Calculated properties

crystal  symmetry  functional  average distance from the Nb site to its 5 nearest neighbors [Å]
PbNb2O6 (lead metaniobate)  C2/m  DFT (PBEsol)  1.973